Simulation summary

Compound & Space group & Method & Result \\
\hline
tetragonal AgBePO$_{4}$ & No. 82 & r2SCAN & cell volume V 166.0 Å³; number of formula units Z 2 \\
Rb2AgRhCl6 & Fm-3m & OFR2 & unit cell volume (40 atoms) 974.2 Å³; volume per atom 24.35 Å³ \\
B1 ZrC & - & PBE & conventional cell volume 104.7 Å³; number of atoms in the cell 8 \\
Ti6ZnSn & P4/mmm & SG4 & unit cell volume 131.8 Å³; number of formula units Z 1 \\